ScGaS₃, ultrathin sheet, two stacked monolayers, same orientation, sulfur above deeper-lying sulfur by DFT-LDA -> interlayer binding energy E_b of the two sheets 0.212 J m-2
rock-salt CsF [Fm-3m] by self-consistent phonons (a learned potential corrected by r2SCAN+rVV10, on DFT's structure as the potential relaxed it when warm) -> vibrational free energy at 300 K from SCPH with an r2SCAN-corrected potential -59.2 meV per atom, anharmonicity measure σ^A at 300 K (SCPH, structure relaxed with an r2SCAN+rVV10-corrected MLIP) 0.37
HfZrO2Se2 [P4mm] by r2SCAN meta-GGA -> mass density 7.22 g/cm3, E_hull (compound itself excluded from the hull) 63 meV per atom, cohesive energy of the solid 6.42 eV/atom
(001) rocksalt yttrium nitride surface, t_film = 12.1 Å by BLYP -> surface ionization potential (IP) 2.61 eV